DFT results

At the r²SCAN+U level, SrLaMnFeO₆ (Cm) shows a ΔE_f of -2.72 eV per atom. At the PET-OMat-S (machine-learned potential) level, ScGa2Al2N5 (R3m) shows a lowest ω_opt(Γ) (< 0 if imaginary) of 73.30 cm^-1. According to r2SCAN, Ti₂SnO₆ (P4₂/mnm) has a calculated bandgap of 2.06 eV. At the r²SCAN+rVV10 level, CrVSe₄ (P2/m) shows a single-crystal elastic constant C11 of 102 GPa, a single-crystal elastic constant C12 of 29.4 GPa, a single-crystal elastic constant C13 of 13.1 GPa, a single-crystal elastic constant C22 of 105 GPa, a single-crystal elastic constant C23 of 13.5 GPa and a single-crystal elastic constant C33 of 41.8 GPa. At the r2SCAN level, Ca4Mg3Zn2 (C2/m) shows an imaginary dielectric function ε_2 (interband only) at 3 eV of 4.0 and an imaginary dielectric function ε_2 (interband only) at 5 eV of 2.9. At the r2SCAN level, the (111) surface of Mo4Co2C (Fd-3m) (ending in 3 Mo over MoC3) shows an E_vac − E_F of 4.28 eV. At the r2SCAN level, Mg₂Co₃Ga (P6₃/mmc) shows a color coordinate L* of 78, a color coordinate a* of 2, a b* value of 0.00 and a C* (CIELAB color) of 2. At the SOGGA11 level, ScBiSe (I4/mmm) (remark: without LO-TO splitting) shows a highest optical phonon frequency at Γ of 224 cm^-1. According to HSE06, a fluorine-for-oxygen substitution (F_O) in SrCa₃Hf₄O₁₂ (Pm) (1b position, fractional coordinates 0.09, 0.5, 0.49) has a (+1/0) thermodynamic transition level above the valence band edge of 6.06 eV, a (+1/0) thermodynamic transition level below the conduction band edge of 0.01 eV, a (0/-1) thermodynamic transition level above the valence band edge of 6.07 eV and a (0/-1) thermodynamic transition level below the conduction band edge of 0.00 eV. According to r2SCAN, MnCr₂Se₄ (C2/m) has a r.m.s. amplitude of vibration of manganese parallel to the a axis at 298 K of 0.101 Å, a u_rms(Mn) along b at 298 K of 0.109 Å, a r.m.s. amplitude of thermal vibration of Mn along the c-axis at T = 298 K of 0.112 Å, a r.m.s. amplitude of vibration of chromium parallel to the a axis at 298 K of 0.086 Å, a u_rms(Cr) along b at 298 K of 0.078 Å and a r.m.s. amplitude of thermal vibration of Cr along the c-axis at T = 298 K of 0.077 Å. According to r²SCAN shifted to the HSE06 gap, BaAl₄S₇ (Pmn2₁) has a RI (long-wavelength limit) of 2.15, an optical dielectric constant of 4.61, a refractive index at 589 nm of 2.22, a Δn (long-wavelength limit) of 0.018, a birefringence at 589 nm of 0.020 and an Abbe number V_d of 24. According to PBEsol, MnAgZnIn (P4mm) (-2.25% strain applied along the [110] axis) (remark: doubtful: it relaxed to a cell whose proportions differ from the given one's by over 8%) has a mean atomic volume of 15.8 Å³ per atom.